Simulation summary

As8Te3 (space group R-3m)
functional: r2SCAN+rVV10
distance to the convex hull: 46 meV/atom
cohesive energy (E$_{coh}$): 2.87 eV atom⁻¹
electronic DOS g(E$_F$): 0.08 per eV per atom
unenhanced Sommerfeld coefficient γ: 2.0 mJ/(mol K²)
density ρ: 6.06 g/cm3
SOC-corrected formation energy: 0.044 eV atom⁻¹

Zr2Ni2Cu (space group P4/mbm)
functional: r2SCAN
distance to the convex hull: 57 meV/atom
cohesive energy (E$_{coh}$): 5.25 eV atom⁻¹
electronic DOS g(E$_F$): 0.68 per eV per atom
unenhanced Sommerfeld coefficient γ: 8.05 mJ/(mol K²)
density ρ: 7.71 g/cm3